- calcium phosphide (C2/m): r2SCAN+rVV10 and r2SCAN strongest infrared line wavenumber 260 cm⁻¹, integrated molar absorption coefficient of the strongest IR band 487 km/mol, total infrared intensity 2603 km/mol, frequency of the highest polar LO mode 366 cm⁻¹
- alpha-Ti (P63/mmc), -2.4% uniaxial strain along [1-100], other dimensions held: GGA-PBEsol total EPC strength λ 0.627, electronic mean free path ℓ at 300 K 2.638 nm [measured: unstrained Ti (P63/mmc): electron–phonon coupling constant = 0.38 (by McMillan's formula, from Tc and Debye temperature, mu* = 0.13)]
- skutterudite CeFe4P12, Ge at the P position (GeP), growth conditions giving the lowest defect formation energy: r2SCAN with HSE06 band edges formation energy (EF = Eg/2) 0.88 eV
- Cs2CdV2O6Cl2 (Cm): r2SCAN meta-GGA gravimetric heat capacity at constant volume (298 K) 0.407 J/g·K
- Ca7MnN6 (Pbcn): HSE06 hybrid DFT calculated band gap Eg 1.37 eV
- CaAl2Te4 (P4/nbm): r2SCAN + SOC r2SCAN+SOC band gap 1.59 eV
- Ce2HTe2F (P-6m2): r2SCAN meta-GGA per-atom electron population of the occupied Ce(5d) states 1.7, occupied Ce 5d band centre relative to the VBM -3.56 eV, per-atom electron population of the occupied Ce(4f) states 1.2, occupied Ce 4f band centre relative to the VBM -0.50 eV, per-atom electron population of the occupied H(1s) states 1.2, occupied H 1s band centre relative to the VBM -3.20 eV
- CsK3Cl8F4 (I4/mmm): PET-MAD-S 1.6 (machine-learned potential) (remark: without LO-TO splitting) top zone-centre optical mode 471 cm⁻¹
- NdScGe (I4/mmm): r2SCAN meta-GGA average Nd Bader charge 1.26 e, average Sc Bader charge 0.98 e, average Ge Bader charge -2.24 e
- Bi6Se4S2Te3 (C2/m): PET-MAD-S 1.6+D3(BJ) (machine-learned potential) GH 17.96 GPa, VRH Young's modulus 45.80 GPa, energy relative to the ordered Cm structure 0.337 meV atom⁻¹, Hill-averaged Poisson ratio 0.275
- Sr2CaGa2As4 (C2/m), biaxial ε∥ = -1.2%, (001) plane: r2SCAN meta-GGA strain energy 2.463 meV atom⁻¹, ⟨σ∥⟩ (tension positive) -1.266 GPa
- sulvanite copper niobium selenide, (111) slab: r2SCAN+rVV10 (remark: may be polar) E_surf 0.80 J/m²
- Ba3P4O13 (P-1), (2-10) surface, ending in O over O (out of 3 O), 2 O (out of 3 O) and 3 O, from the bulk band edges: HSE06 hybrid DFT VBM depth below vacuum 8.84 eV
- Sr6CuAg3 (P21/m): r2SCAN meta-GGA shortest Cu–Ag distance 2.77 angstrom, shortest Ag–Ag distance 2.83 angstrom, shortest Sr–Cu distance 3.19 angstrom, shortest Sr–Ag distance 3.20 angstrom
- LiGdAuIn (F-43m): r2SCAN meta-GGA V/N 20.3 Å³/atom
- amorphous Al46La36Hf18 oxide: r2SCAN+rVV10 (remark: a learned potential made the glass; this method failed its lab check; its conductivities tend to be low) κAF(300 K) 0.777 W/(m K), thermal diffusivity at 300 K 0.347 mm²/s